Simulation summary

When Sr2Pb [Fm-3m] is calculated with DFT (r2SCAN), the theoretical E_g (direct) is 0.721 eV.
We ran PBE0 on Sr2HfS4 [I4/mmm, tetragonal] (keeping the Ba2HfS4 lattice) and found that its theoretical bandgap energy is 2.31 eV.
We ran r²SCAN+rVV10 on Rb3HClF [P21/m, monoclinic] and found that its n(F 2p) per atom summed over filled states is 5.9 and its DOS-weighted average of E − E_VBM over occupied F 2p states is -2.74 eV.
We ran DFT (r2SCAN) on EuInN [P4/nmm, tetragonal] and found that its unscreened Drude plasma energy is 4.32 eV, its minimum unscreened ħω_p over polarizations is 2.01 eV, its position of the lowest plasmon resonance is 12.74 eV, its LSPR quality factor −ε′/ε″ (λ = 633 nm) is 0.48 and its solar absorptivity of the opaque material is 43 %.
When NiCoMnS3 [P21/m, monoclinic] is calculated with r²SCAN+rVV10, the formation energy per atom is -0.54 eV atom⁻¹.
We ran DFT (r2SCAN) on SrPdSn2Ge [I4mm, tetragonal] and found that its interband ε_2 at 3 eV is 15 and its interband ε_2 at 5 eV is 5.3.
When MgRu2Se5 [Pca21, orthorhombic] is calculated with r²SCAN+rVV10, the theoretical bandgap energy is 0.63 eV.
When Hf on Ge's site next to interstitial H in alpha-quartz GeO2 [P3121] is calculated with hybrid DFT (HSE06) (remark: the host may rearrange around Hf_Ge–H_i(-1); shallow levels aren't counted), the lowest stable net charge is -1 e.